DFT results

Crystal	Space group	System	Functional	Result	experimental value
Cr₂O₅ (dichromium pentoxide)	C2/c	-	DFT (r2SCAN)	density 4.58 g/cm^3; energy of cohesion 4.76 eV atom⁻¹; N(EF) 0.375 per eV per atom	-
HgAu₂I₄	C222	-	r2SCAN+rVV10	density 7.33 g/cm^3; energy above the lowest-energy combination of other phases 8 meV atom⁻¹; energy of cohesion 2.18 eV atom⁻¹	-
CaMnO₃ (calcium manganite)	Imma	-	r2SCAN+U	density 4.61 g/cm^3; energy above the lowest-energy combination of other phases 22 meV atom⁻¹	-
LaY₃	Pm3̄m	-	DFT (r2SCAN)	density 4.89 g/cm^3; energy above the lowest-energy combination of other phases 75 meV atom⁻¹; energy of cohesion 4.00 eV atom⁻¹; N(EF) 1.37 per eV per atom	-
MgNiSb	Pnma	-	DFT (PBEsol)	density 6.27 g/cm^3; N(EF) 0.43 per eV per atom	-
Ba₂TiNbS₆	P3̄m1	-	r2SCAN+rVV10	density 4.38 g/cm^3; energy above the lowest-energy combination of other phases -13 meV atom⁻¹; energy of cohesion 5.35 eV atom⁻¹; N(EF) 0.11 per eV per atom	-
Rb₂KGe₃Cl₉	P2₁/m	-	r2SCAN+rVV10	density 2.86 g/cm^3; energy above the lowest-energy combination of other phases 0 meV atom⁻¹; energy of cohesion 3.33 eV atom⁻¹	-
KCu2VSe4	Ama2	-	DFT (PBE)	density 4.30 g/cm^3; energy above the lowest-energy combination of other phases -4 meV atom⁻¹; energy of cohesion 3.68 eV atom⁻¹	-
MoIBr₃	P2₁/m	-	r2SCAN+rVV10	density 4.78 g/cm^3; energy above the lowest-energy combination of other phases 29 meV atom⁻¹; energy of cohesion 2.97 eV atom⁻¹	-
ZrSnF₆	Fm3̄m	-	DFT (r2SCAN)	density 3.13 g/cm^3; energy above the lowest-energy combination of other phases 82 meV atom⁻¹; energy of cohesion 5.13 eV atom⁻¹	ZrSnF6 (phase not stated): density = 4.21 g/cm³ (298 K)
MgB7	Cmmm	-	DFT (PBE)	density 2.45 g/cm^3; energy of cohesion 5.62 eV atom⁻¹; N(EF) 0.00 per eV per atom	MgB7 (MgAlB14 type, Imma): density = 2.59 g/cm³ (powder)
TmMg₅In₃	Amm2	-	DFT (r2SCAN)	density 5.01 g/cm^3; N(EF) 0.374 per eV per atom	-
RbLiTiF₆	P1̄	non-spin-polarized	r2SCAN+U	density 2.80 g/cm^3	-
Tl₂MgNiF₆	P4/mmm	-	r2SCAN+U	density 7.38 g/cm^3; energy above the lowest-energy combination of other phases 3 meV atom⁻¹	-
Ag5Pb2O6	C2/m	-	DFT (r2SCAN)	density 8.04 g/cm^3; energy above the lowest-energy combination of other phases 161 meV atom⁻¹; energy of cohesion 3.26 eV atom⁻¹; N(EF) 0.31 per eV per atom	-
Ti₂Fe₃SbTe	Fd3̄m	-	DFT (PBEsol)	density 8.20 g/cm^3; N(EF) 0.67 per eV per atom	-
LiMn₃Co₃P₄	P6̄m2	-	DFT (r2SCAN)	density 5.95 g/cm^3; energy of cohesion 4.16 eV atom⁻¹; N(EF) 0.377 per eV per atom	-
Mn₃CAs	P4̄m2	-	DFT (r2SCAN)	density 6.19 g/cm^3; energy of cohesion 4.16 eV atom⁻¹; N(EF) 0.48 per eV per atom	-
NaCl-type scandium monosulfide	-	uniaxial strain ∥ [001]: +1.6%	DFT (PBEsol)	density 3.706 g/cm^3; avg. NN distance rNN 2.569 Å; distance from scandium to the closest atom in its first coordination shell 2.569 Å; first-shell Sc bond distance (max.) 2.615 Å; average lateral strain -0.182 %	unstrained ScS (NaCl type, Fm-3m): density = 3.66 g/cm³ (298 K)
SrPd₂Hg	Fm3̄m	-	DFT (r2SCAN)	density 10.06 g/cm^3; energy above the lowest-energy combination of other phases 138 meV atom⁻¹; energy of cohesion 3.03 eV atom⁻¹; N(EF) 0.44 per eV per atom	-
Cs₂MnO₃	C2	-	r2SCAN+U	density 4.58 g/cm^3	-
KPtAs	P6̄m2	-	DFT (r2SCAN)	density 6.57 g/cm^3; energy of cohesion 3.65 eV atom⁻¹; N(EF) 0.71 per eV per atom	-
SnS (tin monosulfide)	Pm3̄m	-	DFT (PBE)	density 5.61 g/cm^3; energy above the lowest-energy combination of other phases 312 meV atom⁻¹; energy of cohesion 3.26 eV atom⁻¹; N(EF) 0.56 per eV per atom	SnS (Pnma): cohesive energy = 682 kJ/mol (heats of formation); SnS (orthorhombic, Pnma): density = 5.08 g/cm³
Tl2CuPdCl6	P21/m	-	r2SCAN+rVV10	density 4.12 g/cm^3; energy of cohesion 3.02 eV atom⁻¹	-